First-principles data

Q: What does DFT (r2SCAN) give for TaBiO₅ (C2/c)?
A: The average distance from the Ta site to its 4 nearest neighbors is 1.848 Å.